DFT results

SnGeSc2Sb2S8 [C222, no. 21]; PET-MAD-S 1.6 (machine-learned potential); unit cell volume (28 atoms): 633.2 Å³; volume per atom: 22.62 Å³